DFT results

## trigonal HfSi5C3Ge3 (space group P3m1)
DFT-PBE results
unit cell volume: 184.1 Å³
number of atoms in the cell: 12

## cubic Zr6Co16Si7 (space group Fm-3m)
DFT-r2SCAN results
cell volume (Z = 4): 1472 Å³

## monoclinic Sn2HgSeTe2 (space group C2)
DFT-HSE06 results
unit-cell volume: 351.7 Å³
number of formula units Z: 2

## tetragonal NaCuSn4Te5 (space group I-4)
DFT-r2SCAN results
unit cell volume (Z = 2): 671.0 Å³